Calculated properties

compound; symmetry; theory; resistivity × MFP, worst axis [×10⁻¹⁶ Ω m²]
Nb12AuAl3; Pmmm; r2SCAN meta-GGA; 15.2
BaRh6SiSb3; P-6m2; r2SCAN meta-GGA; 23.0